DFT results

According to DFT-PBEsol, CaTiF6 (calcium hexafluorotitanate) (#225) has a volume of the unit cell of 558.0 Å³ and a number of formula units Z of 4.

At the DFT-r2SCAN level, Cu5Ir (P4/mmm) shows a cell volume V of 72.46 Å³, a number of atoms in the cell of 6 and a volume per atom of 12.08 Å³.

According to MACE-MPA-0 (machine-learned potential), MgScSi2 (#123) has a cell volume (Z = 1) of 67.82 Å³.

At the DFT (LDA) level, ordered Sn0.5Ge0.5 (#186) shows a unit-cell volume (4 atoms) of 108.9 Å³.

According to DFT-r2SCAN, Pt7In3 (C2/m) has a unit cell volume (Z = 2) of 330.0 Å³.

At the MACE-MPA-0 (machine-learned potential) level, ScHf3Co8 (#160) shows a unit cell volume (hexagonal axes) of 489.5 Å³, a number of formula units Z of 3 and a volume per atom of 13.60 Å³.

At the DFT (LDA) level, MgGeN2 (magnesium germanium nitride) (#160) shows a cell volume (hexagonal axes) of 139.4 Å³ and a number of atoms in the cell of 12.

At the DFT-PBE level, MoW2S9 (#65) shows a cell volume of 677.7 Å³ and a number of atoms in the cell of 24.

According to DFT-PBE, Sm2Mn2Fe13Al2 (#12) has a cell volume of 511.5 Å³ and a number of atoms in the cell of 38.

According to DFT-r2SCAN, W2CuPt (#47) has a cell volume (Z = 1) of 58.25 Å³.

At the DFT-HSE06 level, CaVB4 (#191) shows a unit cell volume of 57.20 Å³ and a number of atoms in the cell of 6.

According to DFT-r2SCAN, CePd2Sn3 (Pbcm) has a volume of the conventional unit cell (24 atoms) of 544.8 Å³.

At the r2SCAN+rVV10 level, Tl2Hg3Se4 (#15) shows a volume of the unit cell of 997.9 Å³ and a number of formula units Z of 4.

At the optB88-vdW level, NbTaC (#11) shows a cell volume of 84.88 Å³, a number of atoms in the cell of 6 and a volume per atom of 14.15 Å³.

At the SevenNet-0 (machine-learned potential) level, ordered SrZr0.5Ti0.5O3 (#123) shows a volume of the unit cell (10 atoms) of 136.1 Å³.

According to DFT-PBE, hexagonal PtPb has a cell volume V (Z = 2) of 92.48 Å³ and a volume per atom of 23.12 Å³.

At the DFT-r2SCAN level, PtAg3 (#221) shows a cell volume V of 66.51 Å³, a number of atoms in the cell of 4 and a volume per atom of 16.63 Å³.

At the DFT-r2SCAN level, VTcSi4 (#181) shows a conventional cell volume of 225.9 Å³ and a number of formula units Z of 3.

According to DFT-r2SCAN, Fe4Rh (I4/mmm) has a cell volume of 124.2 Å³, a number of atoms in the cell of 10 and a volume per atom of 12.42 Å³.

According to DFT-PBEsol, Mn2Fe2Pd3 (#44) (remark: doubtful) has a volume of the conventional unit cell of 177.4 Å³ and a number of atoms in the cell of 14.

At the DFT-PBEsol level, Mg3Zn2CdS3Se3 (#8) shows a volume of the unit cell (24 atoms) of 561.2 Å³.

At the DFT-r2SCAN level, TiPtCu4 (F-43m) shows a unit cell volume of 303.6 Å³ and a number of formula units Z of 4.

At the DFT-PBE level, Cs4LiSiO4 (#81) shows a unit cell volume (10 atoms) of 460.5 Å³ and a volume per atom of 46.05 Å³.

According to PET-MAD-S 1.6 (machine-learned potential), Hf2ZrC3 (#139) has a cell volume of 152.6 Å³ and a number of atoms in the cell of 12.

According to r2SCANh, wurtzite-derived Mg2SbN3 has a cell volume V of 321.4 Å³, a number of atoms in the cell of 24 and a volume per atom of 13.39 Å³.

At the HSEsol level, Ir2PdZn3 (#123) shows a unit-cell volume of 80.16 Å³ and a number of atoms in the cell of 6.

At the r2SCAN+U+rVV10 level, MnSnI4 (#12) shows a unit cell volume of 451.1 Å³ and a number of atoms in the cell of 12.

According to MACE-MPA-0+D3(BJ) (machine-learned potential), InGa3Se2S2 (P3m1) has a volume of the unit cell of 197.5 Å³, a number of formula units Z of 1 and a volume per atom of 24.69 Å³.

According to DFT-PBEsol, wurtzite cadmium telluride has a cell volume V of 136.7 Å³ and a number of atoms in the cell of 4.

At the PET-MAD-S 1.6 (machine-learned potential) level, ThSb (Pm-3m) shows a volume of the unit cell (2 atoms) of 58.29 Å³ and a volume per atom of 29.14 Å³.

At the DFT-r2SCAN level, Na2CO3 (sodium carbonate) (#12) shows a conventional cell volume (Z = 4) of 269.5 Å³ and a volume per atom of 11.23 Å³.

At the DFT-r2SCAN level, Heusler Ni2NbGa shows a conventional cell volume of 209.0 Å³ and a number of formula units Z of 4.